Calculated properties

According to r2SCAN+rVV10, CrBaSe3 (P-1, triclinic) has a theoretical density of 5.18 g/cm³, a formation energy with respect to competing phases of 19 meV atom⁻¹ and an atomization energy per atom of 4.19 eV/atom. According to r2SCAN+rVV10, SnY2Cl2 (P-3m1, trigonal) has a theoretical density of 4.37 g/cm³, a formation energy with respect to competing phases of 80 meV atom⁻¹, an atomization energy per atom of 4.75 eV/atom and a DOS at the Fermi level of 0.12 per eV per atom. According to r2SCAN+U+rVV10, delafossite CuFeO2 (R-3m) has a theoretical density of 5.56 g/cm³ and a formation energy with respect to competing phases of 21 meV atom⁻¹. Experimentally, it has a density of 5.52 g/cm³ (delafossite, calculated from cell of artificial material, X-ray density). According to r2SCAN+D4, SbSO2F5 (Cc) has a theoretical density of 3.25 g/cm³ and a formation energy with respect to competing phases of 58 meV atom⁻¹. At the r2SCAN meta-GGA level, ordered Mg0.5Hg0.5Se (I-42d, tetragonal) shows a theoretical density of 5.71 g/cm³, a formation energy with respect to competing phases of 17 meV atom⁻¹ and an atomization energy per atom of 2.66 eV/atom. At the GGA-PBE level, Pb2BF7 (P3, trigonal) shows a theoretical density of 4.58 g/cm³, a formation energy with respect to competing phases of -25 meV atom⁻¹ and an atomization energy per atom of 4.60 eV/atom. According to r2SCAN+U, rutile-type vanadium difluoride has a theoretical density of 3.94 g/cm³ and a formation energy with respect to competing phases of -142 meV atom⁻¹. Measurements on VF2 (P42/mnm) find a density of 3.96 g/cm³ (293 K). According to r2SCAN meta-GGA, CuMnLi3As2 (Pmm2, orthorhombic) has a theoretical density of 4.53 g/cm³ and an atomization energy per atom of 3.08 eV/atom. At the r2SCAN meta-GGA level, SrAl2O7B2 (R32, rhombohedral) shows a theoretical density of 2.73 g/cm³, a formation energy with respect to competing phases of 22 meV atom⁻¹ and an atomization energy per atom of 6.50 eV/atom. At the GGA-PBE level, LaRuSi3 (I4mm) shows a theoretical density of 5.90 g/cm³, a formation energy with respect to competing phases of -17 meV atom⁻¹, an atomization energy per atom of 5.64 eV/atom and a DOS at the Fermi level of 0.39 per eV per atom. According to r2SCAN meta-GGA, PtMgSi (Pnma, orthorhombic) has a theoretical density of 8.56 g/cm³, an atomization energy per atom of 4.79 eV/atom and a DOS at the Fermi level of 0.27 per eV per atom. According to r2SCAN+rVV10, TaBO4 (I41/a) has a theoretical density of 8.76 g/cm³, a formation energy with respect to competing phases of 194 meV atom⁻¹ and an atomization energy per atom of 7.14 eV/atom. Experimentally, TaBO4 (behierite, I41/amd) has a density of 7.86 g/cm³.